BaPtAl (#129) was studied in r2SCAN+rVV10, where its mean atomic volume equals 26.2 Å3/atom. ZrNbCGa (#164) was studied in r²SCAN, where its mean atomic volume equals 15.7 Å3/atom. HfVSnS6 (Cm) was studied in rev-vdW-DF2, where its mean atomic volume equals 20.8 Å3/atom. MoPt$_4$ (#87) was studied in PET-MAD-S 1.6 (machine-learned potential), where its mean atomic volume equals 15.2 Å3/atom.